{"compound": "K₂H₂Se", "space_group": "C2/c, no. 15", "method": "r2SCAN", "hole mass (normal to the bc plane) [m_e]": 7.5, "hole mass (along b) [m_e]": 7.7, "hole mass (along c) [m_e]": 12}
{"compound": "AgZnVO4", "space_group": "I-4", "method": "r2SCAN", "hole mass (in the ab plane) [m_e]": 7.2, "hole mass (along c) [m_e]": 8.9}
{"compound": "GeAsP", "space_group": "P1, no. 1", "method": "r2SCAN+rVV10", "hole mass (at 10° from c) [m_e]": 0.28, "hole mass (at 15° from a) [m_e]": 0.56, "hole mass (at 12° from the normal to the ac plane) [m_e]": 1.6}
{"compound": "MgLa₆Ge₂Se₁₄", "space_group": "P3, no. 143", "method": "r2SCAN+rVV10", "hole mass (in the ab plane) [m_e]": 1.3, "hole mass (along c) [m_e]": 0.30}
{"compound": "C₆H₅NS₄", "space_group": "P2₁/c, no. 14", "method": "r2SCAN+rVV10", "hole mass (at 15° from [10−1]) [m_e]": 2.9, "hole mass (along b) [m_e]": 3.1, "hole mass (at 33° from the normal to the bc plane) [m_e]": 14}
{"compound": "γ-In2S3", "space_group": "P-3m1", "method": "r2SCAN+rVV10", "hole mass (in the ab plane) [m_e]": 2.2, "hole mass (along c) [m_e]": 0.42}
{"compound": "V₂HfMnO₆", "space_group": "P1, no. 1", "method": "r2SCAN+U", "hole mass (at 20° from the normal to the ac plane) [m_e]": 3.7, "hole mass (at 2° from [10−1]) [m_e]": 7.5, "hole mass (at 11° from [1−11]) [m_e]": 10}
{"compound": "C3H3NO2S2", "space_group": "P21/c", "method": "r2SCAN+rVV10", "hole mass (at 25° from a) [m_e]": 1.7, "hole mass (at 12° from [101]) [m_e]": 3.5}
{"compound": "Mn₂CaF₆", "space_group": "P4₂/mnm, no. 136", "method": "r2SCAN+U", "hole mass (in the ab plane) [m_e]": 3.8}
{"compound": "BeGeAsP", "space_group": "I2₁2₁2₁, no. 24", "method": "r2SCAN", "hole mass (along a) [m_e]": 0.33, "hole mass (along b) [m_e]": 0.33, "hole mass (along c) [m_e]": 0.37}
{"compound": "CsSnF3", "space_group": "Pnma", "method": "r2SCAN", "hole mass (along b) [m_e]": 1.2, "hole mass (along c) [m_e]": 2.5, "hole mass (along a) [m_e]": 6.5}
{"compound": "InSr₁₁P₉", "space_group": "Iba2, no. 45", "method": "r2SCAN+rVV10", "hole mass (along a) [m_e]": 0.34, "hole mass (along c) [m_e]": 0.65, "hole mass (along b) [m_e]": 1.1}
{"compound": "C₆H₈Cl₃NO", "space_group": "P2₁/c, no. 14", "method": "r2SCAN+rVV10", "hole mass (along a) [m_e]": 1.4, "hole mass (along b) [m_e]": 7.1}
{"compound": "MgInTiS4", "space_group": "Imma", "method": "r2SCAN", "hole mass (along c) [m_e]": 2.6, "hole mass (along a) [m_e]": 3.9, "hole mass (along b) [m_e]": 5.5}
{"compound": "NpU₃Na₄N₈", "space_group": "R3̄m, no. 166", "method": "r2SCAN", "hole mass (in the ab plane) [m_e]": 7.2, "hole mass (along c) [m_e]": 10}
{"compound": "NpZnBr₆", "space_group": "P3̄1m, no. 162", "method": "r2SCAN+rVV10", "hole mass (in the ab plane) [m_e]": 4.2}